{"compound": "W2TiTa", "space_group": "P4/mmm", "method": "r2SCAN", "⟨ρλ⟩ (orientational average) [10⁻¹⁶ Ω m²]": 4.802, "ρλ perpendicular to the c-axis [10⁻¹⁶ Ω m²]": 4.896, "ρ0 × λ (∥ c) [10⁻¹⁶ Ω m²]": 4.625, "νH": 0.371, "longitudinal acoustic velocity (polycrystalline average) [km/s]": 4.565, "speed of sound (shear waves, polycrystal) [km/s]": 2.070}
{"compound": "Ga2AgTi", "space_group": "P4/mmm", "method": "PBEsol", "⟨ρλ⟩ (orientational average) [10⁻¹⁶ Ω m²]": 13.80, "ρλ perpendicular to the c-axis [10⁻¹⁶ Ω m²]": 17.32, "ρ0 × λ (∥ c) [10⁻¹⁶ Ω m²]": 9.805, "νH": 0.298, "longitudinal acoustic velocity (polycrystalline average) [km/s]": 4.985, "speed of sound (shear waves, polycrystal) [km/s]": 2.672}
{"compound": "CuNiCoMo", "space_group": "I-4m2", "method": "PBEsol", "⟨ρλ⟩ (orientational average) [10⁻¹⁶ Ω m²]": 9.477, "ρλ perpendicular to the c-axis [10⁻¹⁶ Ω m²]": 6.907, "ρ0 × λ (∥ c) [10⁻¹⁶ Ω m²]": 37.04, "νH": 0.338, "longitudinal acoustic velocity (polycrystalline average) [km/s]": 6.124, "speed of sound (shear waves, polycrystal) [km/s]": 3.028}
{"compound": "rhombohedral Sb", "space_group": "R-3m", "system": "ε_biax = +1% in the (10-10) plane", "method": "PBE", "⟨ρλ⟩ (orientational average) [10⁻¹⁶ Ω m²]": 96.23, "ΔE vs. the undeformed cell [meV per atom]": 1.212, "mean biaxial stress (tension positive) [GPa]": 0.578}
{"compound": "WSiC2", "space_group": "P3m1", "method": "PBEsol", "⟨ρλ⟩ (orientational average) [10⁻¹⁶ Ω m²]": 17.18, "ρλ perpendicular to the c-axis [10⁻¹⁶ Ω m²]": 16.93, "ρ0 × λ (∥ c) [10⁻¹⁶ Ω m²]": 17.68, "νH": 0.296, "longitudinal acoustic velocity (polycrystalline average) [km/s]": 6.707, "speed of sound (shear waves, polycrystal) [km/s]": 3.610}
{"compound": "AlRhRuNb", "space_group": "P4mm", "method": "PBEsol", "⟨ρλ⟩ (orientational average) [10⁻¹⁶ Ω m²]": 10.49, "ρλ perpendicular to the c-axis [10⁻¹⁶ Ω m²]": 10.03, "ρ0 × λ (∥ c) [10⁻¹⁶ Ω m²]": 11.56, "νH": 0.321, "longitudinal acoustic velocity (polycrystalline average) [km/s]": 6.127, "speed of sound (shear waves, polycrystal) [km/s]": 3.148}
{"compound": "HfTiB2", "space_group": "P4/mmm", "method": "r2SCAN", "⟨ρλ⟩ (orientational average) [10⁻¹⁶ Ω m²]": 6.645, "ρλ perpendicular to the c-axis [10⁻¹⁶ Ω m²]": 6.692, "ρ0 × λ (∥ c) [10⁻¹⁶ Ω m²]": 6.552, "νH": 0.281, "longitudinal acoustic velocity (polycrystalline average) [km/s]": 6.038, "speed of sound (shear waves, polycrystal) [km/s]": 3.333}
{"compound": "NbVCN", "space_group": "P3m1", "method": "PBEsol", "⟨ρλ⟩ (orientational average) [10⁻¹⁶ Ω m²]": 9.798, "ρλ perpendicular to the c-axis [10⁻¹⁶ Ω m²]": 9.916, "ρ0 × λ (∥ c) [10⁻¹⁶ Ω m²]": 9.570, "νH": 0.292, "longitudinal acoustic velocity (polycrystalline average) [km/s]": 8.493, "speed of sound (shear waves, polycrystal) [km/s]": 4.599}